Computed values

Within r²SCAN + spin-orbit coupling, Ga₄Cr₂Hf in I4/mmm is found to have a MCA constant of -0.92 MJ/m³ and a magneto-crystalline anisotropy energy E_MCA of -0.31 meV per magnetic atom.